1. orthorhombic LiAgS [Cmme]: HSE06 volume of the unit cell (Z = 4) 232.3 Å³, volume per atom 19.36 Å³
2. RaMgGe [P4/nmm]: r2SCAN unit cell volume (Z = 2) 182.9 Å³
3. cubic PbRuO<sub>3</sub> [Pm-3m]: PBEsol cell volume (Z = 1) 60.66 Å³, volume per atom 12.13 Å³
4. cubic Nb<sub>3</sub>Au [Pm-3n]: HSE06 unit-cell volume 140.7 Å³, number of atoms in the cell 8
5. LuZrPSe [R3m]: PBEsol unit-cell volume (hexagonal axes, Z = 3) 238.8 Å³
6. orthorhombic Ga<sub>3</sub>AlAsBi<sub>3</sub> [Pmm2]: MACE-MPA-0 (machine-learned potential) volume of the unit cell (8 atoms) 243.0 Å³, volume per atom 30.37 Å³
7. hexagonal tin dioxide [P6<sub>2</sub>22]: PBE unit cell volume (9 atoms) 209.0 Å³
8. tetragonal Ca<sub>8</sub>In [I4/mmm]: r2SCAN unit cell volume (18 atoms) 687.2 Å³
9. tetragonal CaCl<sub>2</sub>F<sub>8</sub> [P4/mcc]: r2SCAN unit-cell volume (22 atoms) 345.0 Å³, volume per atom 15.68 Å³
10. orthorhombic IrPdSi<sub>2</sub> [Pmc2<sub>1</sub>]: PET-OMat-S (machine-learned potential) unit cell volume 118.1 Å³, number of atoms in the cell 8
11. rhombohedral Os<sub>4</sub>GaGe<sub>3</sub> [R3]: r²SCAN+rVV10 unit cell volume (hexagonal axes, 24 atoms) 344.6 Å³
12. Ni2CuAl2 [R3m]: PBEsol volume of the conventional unit cell (hexagonal axes, Z = 3) 181.4 Å³, volume per atom 12.09 Å³
13. orthorhombic ordered In<sub>0.8</sub>Al<sub>0.2</sub>As<sub>0.1</sub>P<sub>0.1</sub>Sb<sub>0.8</sub> [C222]: PET-OMat-S (machine-learned potential) cell volume V (40 atoms) 1337 Å³
14. monoclinic RuAu<sub>3</sub>P<sub>3</sub> [P2<sub>1</sub>/m]: r²SCAN+rVV10 unit cell volume (70 atoms) 1146 Å³, volume per atom 16.37 Å³
15. orthorhombic carbon disulfide [Pnma]: rVV10 volume of the unit cell (Z = 4) 299.9 Å³
16. hexagonal TaMoSe<sub>4</sub> [P-6m2]: rev-vdW-DF2 volume of the conventional unit cell 127.7 Å³, number of atoms in the cell 6
17. AuCrS2 [P2/c]: PET-OMat-S (machine-learned potential) (remark: not the ground state) volume of the unit cell (Z = 2) 151.2 Å³
18. HfNiPdSn [F-43m]: HISS cell volume (Z = 4) 261.1 Å³, volume per atom 16.32 Å³
19. monoclinic lithium magnesium orthosilicate [P2/c]: r2SCAN unit cell volume (Z = 2) 130.2 Å³
20. monoclinic Sc<sub>5</sub>Al<sub>2</sub>N<sub>7</sub> [C2/m]: PBEsol volume of the conventional unit cell 293.2 Å³, number of atoms in the cell 28
21. orthorhombic ScZr<sub>2</sub>CTe [Cmcm]: r2SCAN unit cell volume (Z = 4) 375.8 Å³, volume per atom 18.79 Å³
22. Y2NH3 [P-3m1]: r²SCANh unit cell volume (6 atoms) 62.28 Å³
23. tetragonal germanium diselenide [P4<sub>1</sub>2<sub>1</sub>2]: HSE06 unit cell volume 339.4 Å³, number of formula units Z 4, volume per atom 28.29 Å³
24. CsCu6O8 [Pmmm]: r2SCAN unit cell volume (Z = 1) 220.5 Å³